Formula & Symmetry & Functional & Cell volume V (hexagonal axes, 30 atoms) [Å³] \\
\hline
ordered Mg$_{0.2}$Zn$_{0.8}$S$_{0.2}$Se$_{0.8}$ & R3m & PBEsol & 671.9 \\